DFT results

| Compound | Symmetry | Case | Functional | Result |
|---|---|---|---|---|
| Na4CaFe3P4O16 | P21/c | - | a learned potential, harmonic, on a structure that the potential relaxed and DFT didn't | ω_upper/ω_lower of the lowest phonon gap (MLIP, 1 if none) 1.17; zero-point vibrational energy (ZPVE) from a machine-learning interatomic potential 81.5 meV per atom; vibrational entropy at 298 K by a learned potential 524 J/(mol K) |
| AuGaHfO3 | P2_1/c | - | PET-MAD, harmonic, on a structure that the potential relaxed and DFT didn't | ω_upper/ω_lower of the lowest phonon gap (MLIP, 1 if none) 1.02; zero-point vibrational energy (ZPVE) from a machine-learning interatomic potential 57.8 meV per atom; vibrational entropy at 298 K by a learned potential 147.6 J/(mol K) |
| Hf3ZrC2 | R-3m | element: Hf | a learned potential, harmonic, on a structure that the potential relaxed and DFT didn't | ω_upper/ω_lower of the lowest phonon gap (MLIP, 1 if none) 2.18; zero-point vibrational energy (ZPVE) from a machine-learning interatomic potential 54.0 meV per atom; vibrational entropy at 298 K by a learned potential 154.2 J/(mol K); Hf-projected average phonon frequency ⟨ω⟩ (ML potential) 137 cm⁻¹; 1D u_rms (Hf, 298 K, ML potential) 0.059 Å |
| Hf2SnO6 | P21/c | - | PET-MAD, harmonic, on a structure that the potential relaxed and DFT didn't | ω_upper/ω_lower of the lowest phonon gap (MLIP, 1 if none) 1; zero-point vibrational energy (ZPVE) from a machine-learning interatomic potential 68.9 meV per atom; vibrational entropy at 298 K by a learned potential 168.3 J/(mol K) |
| OsB | P-6m2 | - | a learned potential, harmonic, on a structure that the potential relaxed and DFT didn't | ω_upper/ω_lower of the lowest phonon gap (MLIP, 1 if none) 2; zero-point vibrational energy (ZPVE) from a machine-learning interatomic potential 72.9 meV per atom; vibrational entropy at 298 K by a learned potential 35.8 J/(mol K) |
| LaBO3 | Pnma | - | a learned potential, harmonic, on a structure that the potential relaxed and DFT didn't | ω_upper/ω_lower of the lowest phonon gap (MLIP, 1 if none) 1.56; zero-point vibrational energy (ZPVE) from a machine-learning interatomic potential 92.5 meV per atom; vibrational entropy at 298 K by a learned potential 88.5 J/(mol K) |
| Co3Si5 | R-3m | - | PET-MAD, harmonic, on a structure that the potential relaxed and DFT didn't | ω_upper/ω_lower of the lowest phonon gap (MLIP, 1 if none) 1.06; zero-point vibrational energy (ZPVE) from a machine-learning interatomic potential 52.8 meV per atom; vibrational entropy at 298 K by a learned potential 165.6 J/(mol K) |
| LaTi4Pd2 | Cmmm | - | a learned potential, harmonic, on a structure that the potential relaxed and DFT didn't | ω_upper/ω_lower of the lowest phonon gap (MLIP, 1 if none) 1; zero-point vibrational energy (ZPVE) from a machine-learning interatomic potential 31.3 meV per atom; vibrational entropy at 298 K by a learned potential 238.0 J/(mol K) |
| SnVO2 | Cmcm | - | PET-OMat, harmonic, on a structure that the potential relaxed and DFT didn't | ω_upper/ω_lower of the lowest phonon gap (MLIP, 1 if none) 1.02; zero-point vibrational energy (ZPVE) from a machine-learning interatomic potential 48.4 meV per atom; vibrational entropy at 298 K by a learned potential 107.2 J/(mol K) |
| NaGdTi2O6 | Pmn2_1 | - | a learned potential, harmonic, on a structure that the potential relaxed and DFT didn't | ω_upper/ω_lower of the lowest phonon gap (MLIP, 1 if none) 1; zero-point vibrational energy (ZPVE) from a machine-learning interatomic potential 65.1 meV per atom; vibrational entropy at 298 K by a learned potential 192 J/(mol K) |
| FeGaB | Cmmm | - | PET-OMat, harmonic, on a structure that the potential relaxed and DFT didn't | ω_upper/ω_lower of the lowest phonon gap (MLIP, 1 if none) 1.41; zero-point vibrational energy (ZPVE) from a machine-learning interatomic potential 60.3 meV per atom; vibrational entropy at 298 K by a learned potential 67.8 J/(mol K) |
| Sr4O3 | P4/nmm | - | PET-MAD, harmonic, on a structure that the potential relaxed and DFT didn't | ω_upper/ω_lower of the lowest phonon gap (MLIP, 1 if none) 1; zero-point vibrational energy (ZPVE) from a machine-learning interatomic potential 36.7 meV per atom; vibrational entropy at 298 K by a learned potential 219.1 J/(mol K) |
| AgCuHgSnS4 | I-4 | - | a learned potential, harmonic, on a structure that the potential relaxed and DFT didn't | ω_upper/ω_lower of the lowest phonon gap (MLIP, 1 if none) 1.59; zero-point vibrational energy (ZPVE) from a machine-learning interatomic potential 33.5 meV per atom; vibrational entropy at 298 K by a learned potential 296.8 J/(mol K) |
| Ca8Cr3RhV4O24 | P-1 | - | a learned potential, harmonic, on a structure that the potential relaxed and DFT didn't | ω_upper/ω_lower of the lowest phonon gap (MLIP, 1 if none) 1; zero-point vibrational energy (ZPVE) from a machine-learning interatomic potential 67.0 meV per atom; vibrational entropy at 298 K by a learned potential 712 J/(mol K) |
| BaAu2GeSe4 | C222_1 | - | a learned potential, harmonic, on a structure that the potential relaxed and DFT didn't | ω_upper/ω_lower of the lowest phonon gap (MLIP, 1 if none) 1.23; zero-point vibrational energy (ZPVE) from a machine-learning interatomic potential 24.3 meV per atom; vibrational entropy at 298 K by a learned potential 342.4 J/(mol K) |
| Zr2PtSb4 | P2_1/m | - | PET-MAD, harmonic, on a structure that the potential relaxed and DFT didn't | ω_upper/ω_lower of the lowest phonon gap (MLIP, 1 if none) 1; zero-point vibrational energy (ZPVE) from a machine-learning interatomic potential 23.7 meV per atom; vibrational entropy at 298 K by a learned potential 276.5 J/(mol K) |
| cubic pyrochlore Y2Ge2O7 | - | - | a learned potential, harmonic, on a structure that the potential relaxed and DFT didn't | ω_upper/ω_lower of the lowest phonon gap (MLIP, 1 if none) 1; zero-point vibrational energy (ZPVE) from a machine-learning interatomic potential 74.6 meV per atom; vibrational entropy at 298 K by a learned potential 176 J/(mol K) |
| Cr2IrSe5 | P2_1/m | - | PET-OMat, harmonic, on a structure that the potential relaxed and DFT didn't | ω_upper/ω_lower of the lowest phonon gap (MLIP, 1 if none) 1; zero-point vibrational energy (ZPVE) from a machine-learning interatomic potential 30.7 meV per atom; vibrational entropy at 298 K by a learned potential 267.2 J/(mol K) |
| La2LuGa4AlO12 | I4_1/acd | - | a learned potential, harmonic, on a structure that the potential relaxed and DFT didn't | ω_upper/ω_lower of the lowest phonon gap (MLIP, 1 if none) 1; zero-point vibrational energy (ZPVE) from a machine-learning interatomic potential 68.9 meV per atom; vibrational entropy at 298 K by a learned potential 366 J/(mol K) |
| YPd5As | P4/mmm | - | a learned potential, harmonic, on a structure that the potential relaxed and DFT didn't | ω_upper/ω_lower of the lowest phonon gap (MLIP, 1 if none) 1.05; zero-point vibrational energy (ZPVE) from a machine-learning interatomic potential 27.9 meV per atom; vibrational entropy at 298 K by a learned potential 245.7 J/(mol K) |
| BaHf(BO3)2 | R-3 | - | a learned potential, harmonic, on a structure that the potential relaxed and DFT didn't | ω_upper/ω_lower of the lowest phonon gap (MLIP, 1 if none) 1.06; zero-point vibrational energy (ZPVE) from a machine-learning interatomic potential 93.5 meV per atom; vibrational entropy at 298 K by a learned potential 193 J/(mol K) |
| CrIr2Ag | P4/mmm | - | PET-OMat, harmonic, on a structure that the potential relaxed and DFT didn't | ω_upper/ω_lower of the lowest phonon gap (MLIP, 1 if none) 1; zero-point vibrational energy (ZPVE) from a machine-learning interatomic potential 26.6 meV per atom; vibrational entropy at 298 K by a learned potential 145.6 J/(mol K) |
| HfMnSn2 | Pbam | - | PET-OMat, harmonic, on a structure that the potential relaxed and DFT didn't | ω_upper/ω_lower of the lowest phonon gap (MLIP, 1 if none) 1.06; zero-point vibrational energy (ZPVE) from a machine-learning interatomic potential 24.5 meV per atom; vibrational entropy at 298 K by a learned potential 157.6 J/(mol K) |
| Gd2RuO5 | C2/m | - | PET-OMat, harmonic, on a structure that the potential relaxed and DFT didn't | ω_upper/ω_lower of the lowest phonon gap (MLIP, 1 if none) 1; zero-point vibrational energy (ZPVE) from a machine-learning interatomic potential 56.7 meV per atom; vibrational entropy at 298 K by a learned potential 176.0 J/(mol K) |
| MgGa2GeO6 | P2/c | - | PET-MAD, harmonic, on a structure that the potential relaxed and DFT didn't | ω_upper/ω_lower of the lowest phonon gap (MLIP, 1 if none) 1.01; zero-point vibrational energy (ZPVE) from a machine-learning interatomic potential 74.9 meV per atom; vibrational entropy at 298 K by a learned potential 164 J/(mol K) |
| Be2CON2 | P6_3cm | - | PET-MAD, harmonic, on a structure that the potential relaxed and DFT didn't | ω_upper/ω_lower of the lowest phonon gap (MLIP, 1 if none) 1.02; zero-point vibrational energy (ZPVE) from a machine-learning interatomic potential 136.1 meV per atom; vibrational entropy at 298 K by a learned potential 37.8 J/(mol K) |
| RhSbTeO6 | P2_1 | - | PET-MAD, harmonic, on a structure that the potential relaxed and DFT didn't | ω_upper/ω_lower of the lowest phonon gap (MLIP, 1 if none) 1.03; zero-point vibrational energy (ZPVE) from a machine-learning interatomic potential 69.5 meV per atom; vibrational entropy at 298 K by a learned potential 172.8 J/(mol K) |
| MgZnBe4N4 | P2/m | element: Zn | a learned potential, harmonic, on a structure that the potential relaxed and DFT didn't | ω_upper/ω_lower of the lowest phonon gap (MLIP, 1 if none) 1; zero-point vibrational energy (ZPVE) from a machine-learning interatomic potential 100.7 meV per atom; vibrational entropy at 298 K by a learned potential 103 J/(mol K); Zn-projected average phonon frequency ⟨ω⟩ (ML potential) 168 cm⁻¹; 1D u_rms (Zn, 298 K, ML potential) 0.072 Å |
| Ba3La2Sb4 | P-1 | - | PET-MAD, harmonic, on a structure that the potential relaxed and DFT didn't | ω_upper/ω_lower of the lowest phonon gap (MLIP, 1 if none) 1; zero-point vibrational energy (ZPVE) from a machine-learning interatomic potential 16.0 meV per atom; vibrational entropy at 298 K by a learned potential 439.2 J/(mol K) |
| Ta11NiSi4 | P-1 | - | a learned potential, harmonic, on a structure that the potential relaxed and DFT didn't | ω_upper/ω_lower of the lowest phonon gap (MLIP, 1 if none) 1.53; zero-point vibrational energy (ZPVE) from a machine-learning interatomic potential 36.3 meV per atom; vibrational entropy at 298 K by a learned potential 509 J/(mol K) |
| Ba3Zn2Ga4 | Cmmm | - | a learned potential, harmonic, on a structure that the potential relaxed and DFT didn't | ω_upper/ω_lower of the lowest phonon gap (MLIP, 1 if none) 1; zero-point vibrational energy (ZPVE) from a machine-learning interatomic potential 18.2 meV per atom; vibrational entropy at 298 K by a learned potential 415.8 J/(mol K) |
| L12 Pt3Pb | Pm-3m | - | a learned potential, harmonic, on a structure that the potential relaxed and DFT didn't | ω_upper/ω_lower of the lowest phonon gap (MLIP, 1 if none) 1; zero-point vibrational energy (ZPVE) from a machine-learning interatomic potential 18.6 meV per atom; vibrational entropy at 298 K by a learned potential 181.2 J/(mol K) |